First-principles data

crystal, space group, system, lab value, theory, result
Ag1 Na1 Se1, "Cmcm, orthorhombic", -, -, r2SCAN+rVV10, energy of formation -0.67 eV per atom
Rh1 Sb1 Zr1, "F-43m, cubic", H interstitial defect (H_i), -, "r2SCAN+rVV10, against HSE06's band edges", "defect's donor level, below the conduction-band bottom 0.55 eV; defect's acceptor level, above the valence-band top 1.00 eV; defect's deepest level, from the nearer band edge 0.55 eV"
Co1 Ir1 Si2, "P21, monoclinic", +1.2% [001] uniaxial strain, -, PET-OMAD-S (machine-learned potential), volume 12.0 Å³ per atom
AlB2-type beryllium diboride, -, -, -, PBEsol with the coupling to phonons, Sommerfeld coefficient γ 2.25 mJ/(mol K²)
antipolar orthorhombic zirconia, -, -, -, r2SCAN+rVV10, net moment 0.00 μB per atom
rocksalt sodium hydride, -, -, "formation enthalpy -13.8 kcal/mol, or -0.299 eV/atom", r²SCAN, energy of formation -0.30 eV per atom
Gd6BSb2, P-62m, -, -, PBE, net moment 5.22 μB per atom
zincblende aluminum arsenide, -, "-3.6% strain along [110], no Poisson relaxation", unstrained AlAs (F-43m): band gap 2.16 eV (approximate), r²SCAN, calculated band gap 1.49 eV